Calculated properties

crystal, symmetry, method, calculated VBM–CBM gap [eV]
Ag3AsS4, Pmn21, DD-RSH-CAM with spin-orbit coupling, 2.0